Task: estimate the r2SCAN+rVV10 result for ClCoF3K [P4bm, no. 100].
Answer: cell volume (12 atoms) 177.5 Å³

Q: What does r2SCAN give for BaNi4O7 [P6_3/m, no. 176]?
A: The unit cell volume (Z = 2) is 289.9 Å³ and the volume per atom is 12.08 Å³.

Q: What does PBEsol give for As3Ca3Mg6PSb2 [P31m, no. 157]?
A: The volume of the conventional unit cell (Z = 1) is 363.2 Å³ and the volume per atom is 24.21 Å³.

Q: What does r2SCAN give for CdLiNaO2 [C2/m, no. 12]?
A: The cell volume V is 256.8 Å³ and the number of formula units Z is 4.

Q: What does HSE06 give for NaNO2 [Imm2]?
A: The volume of the unit cell is 107.9 Å³ and the number of atoms in the cell is 8.

Task: estimate the SevenNet-0 (machine-learned potential) result for AgBr2Cs [P4/nmm, no. 129].
Answer: volume of the unit cell 304.3 Å³, number of formula units Z 2 and volume per atom 38.03 Å³

Q: What does PBEsol give for AlLu3O [Pm-3m, no. 221]?
A: The volume of the unit cell is 94.27 Å³, the number of formula units Z is 1 and the volume per atom is 18.85 Å³.

Q: What does r2SCAN give for AsNb2P [Cm, no. 8]?
A: The conventional cell volume is 401.7 Å³, the number of formula units Z is 6 and the volume per atom is 16.74 Å³.

Task: estimate the r2SCAN+rVV10 result for As2CuO2Y3 [Pnma, no. 62].
Answer: unit cell volume 583.4 Å³ and number of formula units Z 4

Q: What does r2SCAN+rVV10 give for ClMnSbSe2 [C2/m, no. 12]?
A: The conventional cell volume is 491.0 Å³ and the number of formula units Z is 4.

Task: estimate the r2SCAN result for Na2MoO4 [Fd-3m].
Answer: volume of the conventional unit cell (56 atoms) 745.4 Å³

Task: estimate the PET-OMat-S+D3(BJ) (machine-learned potential) result for CH4N2Se [Pmc21].
Answer: unit cell volume 368.1 Å³ and number of atoms in the cell 32

Task: estimate the r2SCAN result for Ac4Bi2MgO4 [I4/mmm, no. 139].
Answer: conventional cell volume 511.7 Å³ and number of atoms in the cell 22

Task: estimate the r2SCAN+U+rVV10 result for Cl12Ni2RuTi [P312, no. 149].
Answer: conventional cell volume (Z = 1) 359.0 Å³ and volume per atom 22.44 Å³

Q: What does PET-MAD-S 1.6 (machine-learned potential) give for ordered Cs0.5Li0.5PbCl3 [P4/mmm, no. 123]?
A: The conventional cell volume is 359.5 Å³ and the number of atoms in the cell is 10.

Task: estimate the HSE06 result for Cs2F6NaTl [Fm-3m, no. 225].
Answer: unit cell volume (40 atoms) 748.5 Å³